{"compound": "Mg2AlSbO6", "space_group": "R3", "method": "r2SCAN", "elastic constant C15 [GPa]": 14.4}
{"compound": "Y3Au2Zn2Si4", "space_group": "Immm", "method": "r2SCAN", "elastic constant C44 [GPa]": 59.5, "elastic constant C55 [GPa]": 60.8, "elastic constant C66 [GPa]": 51.3}
{"compound": "SrLaO2(O2)", "space_group": "Cm", "method": "r2SCAN", "elastic constant C11 [GPa]": 127, "elastic constant C12 [GPa]": 76.6, "elastic constant C13 [GPa]": 39.4, "elastic constant C22 [GPa]": 126, "elastic constant C23 [GPa]": 39.0, "elastic constant C33 [GPa]": 86.7}
{"compound": "CsNbSBr4", "space_group": "C2", "method": "r²SCAN+rVV10", "elastic constant C44 [GPa]": 13.4, "elastic constant C55 [GPa]": 8.1, "elastic constant C66 [GPa]": 10.5, "elastic constant C15 [GPa]": 3.8, "elastic constant C25 [GPa]": 0.4, "elastic constant C35 [GPa]": -4.3}
{"compound": "CaPd2Au4", "space_group": "I4/mmm", "method": "r2SCAN", "elastic constant C11 [GPa]": 163, "elastic constant C12 [GPa]": 123, "elastic constant C13 [GPa]": 87.6, "elastic constant C33 [GPa]": 201, "elastic constant C44 [GPa]": 27.2, "elastic constant C66 [GPa]": 57.0}
{"compound": "Ba2Cu3F12", "space_group": "P-1", "method": "r2SCAN", "elastic constant C45 [GPa]": -3.4, "elastic constant C46 [GPa]": 1.0, "elastic constant C56 [GPa]": -1.5}
{"compound": "Sc3ZnIn", "space_group": "Cmcm", "method": "r2SCAN", "elastic constant C44 [GPa]": 66.5, "elastic constant C55 [GPa]": 19.7, "elastic constant C66 [GPa]": 65.9}
{"compound": "GdFeB4", "space_group": "Pbam", "method": "r2SCAN", "elastic constant C44 [GPa]": 164, "elastic constant C55 [GPa]": 169, "elastic constant C66 [GPa]": 216}